- Mg₂ZrTiIr₂Zn₂ (P4̄m2): r2SCAN unit-cell volume 127.7 Å³, number of formula units Z 1
- ordered Na₀.₅Li₀.₅LuN₄O₁₂ (P1): HSE06 unit cell volume 605.5 Å³, number of atoms in the cell 36, volume per atom 16.82 Å³
- Ga₁₀AlInSb₈As₄ (P1): PBEsol unit-cell volume 648.7 Å³, number of atoms in the cell 24
- Y2ScInN4 (R3m): PET-OMat-S+D3(BJ) (machine-learned potential) cell volume V (hexagonal axes) 315.4 Å³, number of formula units Z 3